Simulation summary

formula & space group & theory & result \\
\hline
InTi₄B₂C₂ & R3m, #160 & DFT (r2SCAN) & unit cell volume (hexagonal axes, 27 atoms) 316.4 Å³ \\
Ni₆CaAs₄ & P6̄m2, #187 & DFT (r2SCAN) & unit cell volume 150.4 Å³; number of atoms in the cell 11 \\
Zr₂MgO₅ & C2/c, #15 & DFT (r2SCAN) & unit cell volume (32 atoms) 382.1 Å³ \\
Hf3GeO & Cmcm & DFT (r2SCAN) & unit cell volume (Z = 4) 320.0 Å³; volume per atom 16.00 Å³ \\